Computed values

When HfSnO4 [Pnc2, no. 30] is calculated with MACE-MPA-0 (machine-learned potential), the cell volume is 148.3 Å³, the number of formula units Z is 2 and the volume per atom is 12.36 Å³.

We ran r²SCAN+rVV10 on Nb4PbC2 [R-3m, no. 166] and found that its unit-cell volume (hexagonal axes) is 323.3 Å³ and its number of atoms in the cell is 21.